Compound & Space group & System & Theory & Remark & Pairwise interaction energy ΔE$_{int}$ (positive = repulsive) [eV] \\
\hline
As$_{16}$Cd$_7$Mn & C2 & two dopants in close proximity & PET-OMat-S (machine-learned potential) & - & -0.048 \\
BeMn$_4$Sn$_7$ & Cm & two dopants in close proximity & DFT-HSE06 & doubtful: it includes the strain energy of another functional's geometry & -0.183 \\